Calculated properties

RbKSe (F-43m) | r²SCAN+rVV10 | unit cell volume (12 atoms): 478.0 Å³
LiNa2I3 (No. 36) | r²SCAN+rVV10 | cell volume: 889.9 Å³ | number of atoms in the cell: 24
VTaHfSi6 (No. 3) | GGA-PBEsol | cell volume (Z = 1): 127.7 Å³ | volume per atom: 14.19 Å³
ScInN2 (No. 115) | LAK | volume of the unit cell: 62.11 Å³ | number of formula units Z: 1
Sn4S6TeSe (No. 6) | SCAN+rVV10 | volume of the unit cell: 299.4 Å³ | number of formula units Z: 1 | volume per atom: 24.95 Å³
TcLiCsBr6 (No. 149) | r²SCAN+rVV10 | cell volume V: 316.8 Å³ | number of formula units Z: 1
ordered Hf0.25Zr0.75O2 (No. 12) | SevenNet-l3i5 (machine-learned potential) | unit cell volume: 316.3 Å³ | number of atoms in the cell: 24
Nb2W (No. 164) | BLYP | unit cell volume (Z = 1): 53.84 Å³ | volume per atom: 17.95 Å³
HfZr3CN3 (No. 99) | GGA-PBEsol | conventional cell volume (8 atoms): 95.46 Å³
Ti3S2Se4 (No. 156) | rVV10 | cell volume V: 194.0 Å³ | number of formula units Z: 1
Rb2O (rubidium monoxide) (No. 63) | r²SCAN | unit-cell volume: 297.4 Å³ | number of formula units Z: 4 | volume per atom: 24.78 Å³
CdS (cadmium sulphide) (No. 160) | r²SCAN | conventional cell volume (hexagonal axes, 18 atoms): 457.1 Å³ | volume per atom: 25.39 Å³